Simulation summary

## MoPt2Au2 (P-3m1), uniaxial strain ε = -1% along [1-100]
MACE-MPA-0 (machine-learned potential) results
lowest optical phonon at the zone centre (negative if imaginary): 23.12 cm⁻¹

## Al2Tl2TeSe3 (P3m1)
MACE-MPA-0 (machine-learned potential) results
lowest optical phonon at the zone centre (negative if imaginary): 25.27 cm⁻¹

## AgCuIn2Te4 (I-4)
HSE06 results
lowest optical phonon at the zone centre (negative if imaginary): 41.53 cm⁻¹

## Zn3TeS2 (I212121), ε_biax = +3% in the (001) plane, all other strains zero
r2SCAN results
lowest optical phonon at the zone centre (negative if imaginary): 52.10 cm⁻¹
mean electronic relative permittivity: 8.459
long-wavelength refractive index (mean over directions): 2.909

## C49 ZrSi2
HSE06 results
lowest optical phonon at the zone centre (negative if imaginary): 157.7 cm⁻¹

## CaCuAl4Ge2 (R-3m), on the lattice of CaAuAl4Ge2
PET-OMat-S (machine-learned potential) results
lowest optical phonon at the zone centre (negative if imaginary): 66.12 cm⁻¹

## Ba2IrZnN (P4/mmm), uniaxially strained by +2% along [110], zero transverse strain
HSE06 results
lowest optical phonon at the zone centre (negative if imaginary): 31.13 cm⁻¹

## ScInAl2O6 (P-3m1), at 12 GPa
r2SCAN results
lowest optical phonon at the zone centre (negative if imaginary): 119.2 cm⁻¹